DFT results

At the r2SCAN level, Sc4PtGa3 in P4/mmm shows a volume of 18.4 A^3/atom.

According to r2SCAN+rVV10, LuNiSb (110) on Cu₂O (110) has a shortest interatomic distance across the interface of 2.12 Å and a potential step due to the interface dipole of 0.311 eV.

At the r2SCAN+rVV10 level, trigonal La₂O₃ (011̄1) on Bi₂O₃ (010) shows a W_sep of 0.622 J m-2, a shortest interatomic distance across the interface of 2.27 Å and a potential step due to the interface dipole of -0.343 eV.

According to r2SCAN+U, CrAlAsO₆ in P3̄1c has a main component Vzz of the EFG tensor at Al of 0.69 ×10²¹ V/m², an Al quadrupolar asymmetry parameter ηQ of 0.00, a magnitude of e²qQ/h at the Al site of 2.44 MHz, a highest nuclear quadrupole resonance frequency of aluminum of 0.733 MHz, a main component Vzz of the EFG tensor at Cr of 2.71 ×10²¹ V/m² and a Cr quadrupolar asymmetry parameter ηQ of 0.00.

According to r2SCAN with spin–orbit coupling, BiYTe₃ in P2₁/m has a spin splitting of the valence band of 0.00 meV, a spin-splitting coefficient αVB of 0.00 eV Å, a CB spin splitting of 0.00 meV and a CB spin-splitting coefficient α of 0.00 eV Å.

At the r2SCAN with HSE06 band edges level, P-site O in AlGa₃P₄ in I4̄2m (under the most favorable growth conditions for the defect) shows an energy of defect formation with the Fermi level at the gap centre of 3.19 eV.

According to r2SCAN, NbS/AlGaSb₂ (110) has an energy per unit interface area of 0.08 J m-2.

According to r2SCAN with HSE06 band edges, interstitial Mg in Mg4ZrN4 in P-1 (remark: further charges may be stable) has an emission linewidth at 300 K for hole capture by the +1 charge state of 0.53 eV.

According to PET-OMat-S (machine-learned potential), Mg4Sb5As3 in P1 has a transverse sound velocity vt of the polycrystalline aggregate of 1.881 km s⁻¹ and a Debye temperature from elastic constants of 195.6 K.

According to r2SCAN+rVV10, SbTe₅ in P2/m has an intraband plasma frequency of 5.83 eV, an rms band velocity at the Fermi level of 9.55 ×10⁵ m/s, a ρ0λ product of 14.8 ×10⁻¹⁶ Ω m², a plasma frequency along the direction where it is lowest of 2.00 eV, a highest plasma frequency ωp in any direction of 7.33 eV and a ρλ product along the best axis of 9.67 ×10⁻¹⁶ Ω m².

According to r2SCAN, Nb₃SnS₆ in P6₃22 has a volume-normalised absorption cross-section of a small spherical particle in water over 400–700 nm of 8.3 μm²/μm³ and a volume-normalised absorption cross-section of a small spherical particle in water over 700–1350 nm of 1.4 μm²/μm³.

At the MACE-MPA-0 (machine-learned potential) level, GaAlAg₂O₄ in P3̄m1 (m/n superlattice, m = 1, n = 1) shows a volume of 12.0 A^3/atom.

At the HSE06 level, VTiWSi6 in P2 (on the lattice of ZrTiWSi6) shows a near-Fermi-level density of states (DOS, window half-width ≈ 0.2 eV) of 0.311 states/eV per atom.

At the r2SCAN+rVV10 level, PuKFr₂Br₆ in Fm3̄m shows a modulus of the Pu atomic spin moment with SO coupling of 4.61 Bohr magnetons and a net spin magnetic moment including spin–orbit interaction of 4.85 μB per formula unit.

According to r2SCAN, Ti₃Se in Cmcm has an energy below which phonons contribute half of the electrical resistivity at 77 K of 16 meV.

At the r2SCAN level, RbV₃O₁₂Se₂ in P6₃ shows a valence-band separation Ev1 − Ev2 of 0.00 eV.